Calculated properties

[DFT-r2SCAN] FrCs₈ (space group I4/mmm): formation enthalpy = 0.00 eV atom⁻¹
[PET-MAD-S 1.6 (machine-learned potential)] BaAu₄Sb₂ (space group R-3m): formation enthalpy = -0.37 eV atom⁻¹